Calculated properties

cubic Ca3SbBr3 (Pm-3m, cubic) was studied in WC, where its hole mass (harmonic mean over directions) equals 0.313 m_e.

cubic Ra2ZrTiO6 (Fm-3m, cubic) was studied in PET-MAD-S 1.6 (machine-learned potential), where its elastic Debye temperature equals 461.2 K.

Within r²SCANh, hexagonal ZnSnS2 (P63mc, hexagonal) is found to have an energy of formation of -0.64 eV/atom.

trigonal Hf2Ni4ZnGa (P-3m1, trigonal) was studied in r2SCAN (remark: metallic, and in good metals electrons carry most of the heat), where its bulk over shear modulus equals 2.68, its longitudinal sound speed equals 4.88 km/s, its transverse sound speed equals 2.43 km/s, its mean sound speed equals 2.73 km/s, its Debye temperature equals 337 K and its minimum lattice thermal conductivity equals 0.93 W/(m K).

Within r2SCAN, ScIrCuSi2 (I-4m2) is found to have a colour CIELAB (L*) of 77, a colour CIELAB (a*) of -1, a colour CIELAB (b*) of 9 and a colour CIELAB (C*) of 9.

Within r²SCAN+U, tetragonal Sr3Fe2RhO9 (P4/mmm, tetragonal) is found to have a shear modulus of 95.1 GPa, a Young's modulus of 239 GPa, a Poisson ratio of 0.26, a density of 5.86 g/cm³, a hydrostatic bulk modulus of 163 GPa and a universal anisotropy index of 0.02.

orthorhombic Sr5Ca (Cmmm, orthorhombic) was studied in r2SCAN, where its cohesive energy equals 1.83 eV/atom and its density equals 2.44 g/cm³.

Within r2SCAN, tetragonal YNiCuSi2 (I-4m2, tetragonal) is found to have a bulk modulus of 137 GPa.

tetragonal ZrNb2Pd9 (I4/mmm, tetragonal) was studied in r2SCAN, where its nearest neighbours (Nb–Pd) equals 2.77 Å, its nearest neighbours (Pd–Pd) equals 2.78 Å and its nearest neighbours (Zr–Pd) equals 2.78 Å.

Ru4Ni3 (I4/mmm) was studied in PET-OMat-S (machine-learned potential), where its elastic constant C44 equals 168.1 GPa, its Poisson's ratio (Hill average) equals 0.282, its longitudinal speed of sound in a polycrystal equals 6.099 km/s, its transverse speed of sound in a polycrystal equals 3.363 km/s and its elastic Debye temperature equals 479.3 K.

Within r2SCAN, orthorhombic NbRu6Al5 (Cmmm, orthorhombic) is found to have a mean interband ε2 from 800 to 2500 nm of 20.

trigonal AgAuAl2S4 (P3m1, trigonal) (superlattice period 3 + 3) was studied in r2SCAN, where its energy of formation equals -0.78 eV/atom.

tetragonal SrBe2N2 (I4/mcm, tetragonal) was studied in r2SCAN, where its highest mode slope equals 9.2 cm-1/GPa, its highest mode Gruneisen parameter equals 0.86, its least Gruneisen parameter of modes from 50 cm-1 equals -0.1 and its bulk modulus equals 98 GPa.

Within r2SCAN, tetragonal NbRuRhAl (I-4m2, tetragonal) (in the unit cell of NbRuNiAl) is found to have a lowest optical phonon at the zone centre (negative if imaginary) of 166.1 cm⁻¹.

Within r2SCAN, zirconium substituting for hafnium adjacent to barium substituting for hafnium (Zr(Hf)–Ba(Hf)) in baddeleyite-type HfO2 is found to have a metastable transition level above valence band (-1/-2) of 0.88 eV.

Within r2SCAN, a random substitutional alloy of La(Rh0.25Co0.75)2Ge2 (I4/mmm, tetragonal) is found to have a mean nearest neighbour distances (Rh–Ge) of 2.45 Å and a mean nearest neighbour distances (Co–Ge) of 2.37 Å.